DFT results

| formula | symmetry | functional | result |
|---|---|---|---|
| monoclinic BaSrHf₃S₈ | Cm | hybrid DFT (HSE06) | cell volume (Z = 2) 688.2 Å³ |
| β-BaZrF₆ | - | hybrid DFT (HSE06) | cell volume V 484.7 Å³; number of atoms in the cell 32; volume per atom 15.15 Å³ |